Computed values

With r2SCAN meta-GGA, we obtain for Sr2N2F (space group C2/c) a magnetic moment per atom of 0.00 μ_B/atom. With r2SCAN meta-GGA, we obtain for Zn₇MgO₈ (space group No. 8) a magnetic moment per atom of 0.00 μ_B/atom. With r2SCAN+rVV10, we obtain for Bi₂Th (space group No. 129) a magnetic moment per atom of 0.00 μ_B/atom. Calculations on Fe₃Ba₄O₁₀ (space group No. 64) with r2SCAN+U yield a magnetic moment per atom of 0.35 μ_B/atom. Calculations on In₃LuO₆ (space group No. 1) with r2SCAN meta-GGA yield a magnetic moment per atom of 0.00 μ_B/atom. Calculations on HgRh₂Y (space group No. 123) with r2SCAN+rVV10 yield a magnetic moment per atom of 0.00 μ_B/atom. Calculations on Y₄NS₂ (space group No. 166) with r2SCAN meta-GGA yield a magnetic moment per atom of 0.00 μ_B/atom. Calculations on Sc₂Mn₂S₅ (space group No. 82) with r2SCAN+rVV10 yield a magnetic moment per atom of 0.00 μ_B/atom.